Calculated properties

According to HSE06, MoCoSi (No. 216) (remark: another spin order may be lower) has a total magnetic moment of 0.97 μB/formula unit.

According to PBE+U, Mn<sub>2</sub>Fe<sub>2</sub>V<sub>2</sub>O<sub>9</sub> (No. 165) has a total magnetic moment of 0.00 μB/formula unit.